{"formula": "B2 ScZn", "sg": "Pm-3m", "xc": "r²SCAN", "closest Sc–Zn contact distance [Å]": 2.88}
{"formula": "Sc2(CN2)3 (scandium carbodiimide)", "sg": "R-3c, #167", "case": "Li_i center, equilibrated with the crystal's decomposition phases", "xc": "r2SCAN with HSE06 band edges", "remark": "further charges may be stable", "defect formation energy with E_F halfway between the VBM and CBM [eV]": -0.06}
{"formula": "ordered Mg0.5Zn0.5Se", "sg": "Pmn21, #31", "case": "H_i center, under the most favorable growth conditions for the defect", "xc": "r2SCAN+rVV10 with HSE06 band edges", "defect formation energy of the +1 charge state for E_F at the valence band edge [eV]": 0.57, "defect formation energy of the 0 charge state for E_F at the valence band edge [eV]": 2.71, "defect formation energy of the -1 charge state for E_F at the valence band edge [eV]": 3.79}
{"formula": "FeVNb", "sg": "Pmmn, #59", "case": "m/n superlattice, m = 2, n = 2", "xc": "PBEsol", "calculated density [g cm⁻³]": 8.225, "mean nearest-neighbour distance [Å]": 2.503, "unit-cell parameter a [Å]": 2.862, "unit-cell edge length b [Å]": 8.967, "c-axis lattice parameter [Å]": 6.284, "average distance from V to its 14 nearest neighbors [Å]": 2.733}
{"formula": "RhAgBr4", "sg": "C2/m, #12", "xc": "r2SCAN+rVV10", "b-axis hole effective mass [m_0]": 0.56, "out-of-plane hole effective mass (⊥ ab) [m_0]": 1.3, "effective mass of holes in the a direction [m_0]": 3.5}
{"formula": "MgSrAsI", "sg": "R-3m, #166", "xc": "r2SCAN+rVV10", "m_e* (DOS) [m_0]": 1.4, "effective density of states in the conduction band at room temperature [cm^-3]": 4.3e+19, "E_CB2 − E_CB1 [eV]": 0.50, "effective mass of holes [m_0]": 1.4, "valence-band density-of-states effective mass [m_0]": 2.6, "hole effective density of states (Nv) at room temperature [cm^-3]": 1.1e+20}
{"formula": "MgRb2SiTe4", "sg": "I-42m, #121", "xc": "HSE06", "calculated minimum direct band gap [eV]": 2.289}
{"formula": "Ba4HfO6", "sg": "R-3c", "xc": "r²SCAN", "κ_ph,a (300 K, r2SCAN BTE) [W m⁻¹ K⁻¹]": 1.99, "lattice thermal conductivity along the b axis at room temperature (BTE, r2SCAN) [W m⁻¹ K⁻¹]": 1.99, "c-axis lattice thermal conductivity at room temperature from the Boltzmann transport equation with r2SCAN [W m⁻¹ K⁻¹]": 2.97, "Λ_50 at room temperature (phonon BTE, r2SCAN) [nm]": 16.2, "isotopically pure average lattice thermal conductivity at room temperature (r2SCAN, BTE) [W m⁻¹ K⁻¹]": 2.32, "fractional four-phonon contribution to the inverse lifetime of heat-carrying phonons at room temperature from Boltzmann transport theory at the r2SCAN level [%]": 8.3}
{"formula": "GdSO4Cl", "sg": "P21/c, #14", "xc": "r²SCAN", "Gd phonon band center [cm^-1]": 119, "S phonon band center [cm^-1]": 699, "Cl phonon band center [cm^-1]": 167, "O phonon band center [cm^-1]": 512}
{"formula": "R-3m Ca2AsI(0001) on P63/mmc SrCuAs(11-20)", "xc": "r2SCAN+rVV10 with HSE06 band edges", "hole barrier from Ca2AsI into SrCuAs [eV]": -1.71, "electron barrier from SrCuAs into Ca2AsI [eV]": -0.13}
{"formula": "NaFe2HP2O8", "sg": "P-1, #2", "xc": "r2SCAN+U", "electric field gradient V_zz at Na [×10²¹ V/m²]": -0.51, "η_Q(Na)": 0.28, "magnitude of C_Q(Na) [MHz]": 1.28, "highest nuclear quadrupole resonance frequency of sodium [MHz]": 0.648, "electric field gradient V_zz at H [×10²¹ V/m²]": 2.54, "η_Q(H)": 0.14}
{"formula": "K8Rh3O8", "sg": "C2/m", "xc": "HSE06", "calculated spin-resolved band gap (one channel) [eV]": 1.85}